{"compound": "Ba2AgSi", "space_group": "R3m", "method": "r²SCAN+rVV10", "energy per unit area required to peel a layer from the bulk [meV Å⁻²]": 36.1, "energy of exfoliation [meV atom⁻¹]": 168, "Fermi-level DOS of the isolated layer [per eV per atom]": 0.57, "monolayer work function [eV]": 2.94, "net magnetic moment of the monolayer [μB per formula unit]": 0.93}